Compound & Symmetry & Case & Theory & Remark & Result \\
\hline
FeSeS & P21/c & (010) surface, 11.0 Å film & HSE06 & - & specific surface energy 1.1 J m⁻² \\
tetragonal barium hafnium oxide Ba3Hf2O7 & #139 & - & r2SCAN0 & - & ε_inf 3.79; lowest optical phonon frequency ω_opt(Γ) 66 cm⁻¹; frequency of the highest optical mode at the Γ point (LO–TO splitting included) 707 cm⁻¹ \\
rhombohedral ordered RbI0.5Br0.5 & #166 & - & r2SCAN+rVV10 & - & in-plane (ab) electron effective mass 0.37 mₑ; c-axis electron effective mass 0.36 mₑ \\
Pm-3m Sr3SnO(110) on Fm-3m SnF3(110) & - & - & r2SCAN+rVV10 & this method failed a lab check: work of separation & work of separation 2.14 J m⁻² \\